Within r2SCAN+rVV10, monoclinic MnZr4Te8 (C2/m) is found to have a bulk modulus B of 42 GPa.